Sr₃TaP₃O (space group Pnma, no. 62), at T = 600 K / r2SCAN+rVV10 / phonon thermal conductivity along the a axis 2.4 W m-1 K-1 / phonon thermal conductivity along b 2.3 W m-1 K-1 / LTC along the c-axis 1.6 W m-1 K-1
SrCaAg₄In₂ (space group R-3m, no. 166) / r2SCAN / Sr 4d projected DOS at the Fermi level (states/eV per Sr atom) 0.48 / Ca 3d projected DOS at the Fermi level (states/eV per Ca atom) 0.38 / Ag 4d projected DOS at the Fermi level (states/eV per Ag atom) 0.051 / In 5s projected DOS at the Fermi level (states/eV per In atom) 0.042 / In 5p projected DOS at the Fermi level (states/eV per In atom) 0.76